CdAgBi (P63mc) | HSE06 | unit cell volume (Z = 2) 154.2 Å³ | volume per atom 25.69 Å³
KLiS2O7 (C2) | r2SCAN | unit-cell volume (Z = 2) 288.6 Å³ | volume per atom 13.12 Å³
Fe3SnSe2 (P63/mmc) | rVV10 | unit cell volume 231.7 Å³ | number of atoms in the cell 12 | volume per atom 19.31 Å³
Sr3CaMg8(PO4)8 (P-3) | PBE0 | unit cell volume (52 atoms) 718.6 Å³
Li3Pd3Tl2 (R3m) | r2SCAN | unit-cell volume (hexagonal axes, Z = 3) 393.1 Å³
Zn2Ni3Si (R-3m) | PBEsol | unit-cell volume (hexagonal axes) 213.7 Å³ | number of atoms in the cell 18
YScB4 (P6/mmm) | r2SCAN | unit-cell volume (6 atoms) 66.36 Å³
HgZn2SeTe2 (P3m1) | r2SCAN | volume of the unit cell (Z = 1) 172.4 Å³ | volume per atom 28.73 Å³
KAg23GdAl7F48 (P1) | r2SCAN | volume of the conventional unit cell 1067 Å³ | number of atoms in the cell 80 | volume per atom 13.34 Å³
C5Si3 (P3m1) | GFN1-xTB (tight binding) (remark: doubtful: it relaxed to a cell whose proportions differ from the given one's by over 8%) | unit cell volume 80.64 Å³ | number of atoms in the cell 8
Ca2TiSnO6 (Fm-3m) | MACE-MPA-0 (machine-learned potential) | volume of the unit cell (40 atoms) 503.3 Å³ | volume per atom 12.58 Å³
Rb2LiIrBr6 (P-3m1) | r2SCAN+SOC | cell volume (Z = 1) 305.6 Å³
PdTe (R-3m) | LDA | volume of the unit cell (hexagonal axes) 261.5 Å³ | number of atoms in the cell 12
CdScAu2Si2 (P-6m2) | PBEsol | cell volume V (6 atoms) 105.5 Å³ | volume per atom 17.59 Å³
MgPdCuSi (F-43m) | r2SCAN | cell volume (Z = 4) 220.9 Å³
TaMoCN (Imm2) | rMS-RPBEl | cell volume 84.87 Å³ | number of atoms in the cell 8